Computed values

G₀W₀@r²SCAN, with spin-orbit coupling where it matters, at 300 K gives ZnGa2GeAs4 (I-42m) (start: r²SCAN, carriers: electrons) a m*_DOS (electrons, G0W0) of 0.08 m_0.